First-principles data

1. O1 Zn1, Li_i-Mg_Zn pair: DFT (r2SCAN) binding energy of the complex (Mg_Zn (q = 0) + Li_i (q = +1) → (Mg_Zn-Li_i) (q = +1), energy cost of separating the pair) 0.02 eV
2. monoclinic ZrO2, Nb_Zr-C_O pair: DFT (r2SCAN) (remark: the host may rearrange around C_O–Nb_Zr(+5); C_O–Nb_Zr(+5) may not be converged; the host may rearrange around C_O(+4)) binding energy of the complex (C_O (q = +4) + Nb_Zr (q = +1) → (C_O-Nb_Zr) (q = +5), energy cost of separating the pair) -0.46 eV